We ran r2SCAN on Ca2LaTaO6 [C2/m, No. 12] and found that its energy separation between the two highest valence bands is 0.11 eV.
When Fr2RbPbF6 [Fm-3m, No. 225] is calculated with r2SCAN, the Bader volume averaged over Fr sites is 43.0 Å^3, the Bader volume averaged over Rb sites is 24.0 Å^3, the Bader volume averaged over Pb sites is 16.6 Å^3 and the Bader volume averaged over F sites is 18.1 Å^3.
We ran PBEsol on Ga5AgS8 [F-43m, No. 216] (remark: without LO-TO splitting) and found that its maximum zone-center phonon frequency (no LO-TO splitting) is 424 cm^-1.
We ran r2SCAN on Zr2Ru3Ga2 [C2/m, No. 12] and found that its Drude plasma frequency is 3.07 eV, its r.m.s. Fermi speed is 3.21 ×10⁵ m/s, its ρ0λ product is 18.7 ×10⁻¹⁶ Ω m², its lowest Drude plasma frequency is 2.39 eV, its maximum plasma frequency is 3.90 eV and its product of bulk resistivity and mean free path (ρ0λ) along the optimal axis is 12.2 ×10⁻¹⁶ Ω m².
When Ni8AlSi2 [Immm, No. 71] is calculated with r2SCAN, the Ni–Si nearest-neighbor distance is 2.30 angstrom, the Ni–Al nearest-neighbor distance is 2.43 angstrom and the dNN(Ni–Ni) is 2.43 angstrom.
When Th2Se5 [Pbcn, No. 60] (temperature: 600, carriers: holes, doping: 19) is calculated with strained cells' stresses (r2SCAN+rVV10), the longitudinal modulus used as AMSET input is 150 GPa.
We ran r2SCAN on V3W5 [Im-3m, No. 229] and found that its electronic DOS in a window of about ±0.2 eV centered on the Fermi energy is 0.554 states/eV per atom.
When amorphous (B2O3)0.361(SiO2)0.639 is calculated with r2SCAN with HSE06's shift (remark: a learned potential made the glass), the calculated Tauc optical gap is 8.147 eV and the refractive index at a wavelength of 633 nm is 1.456.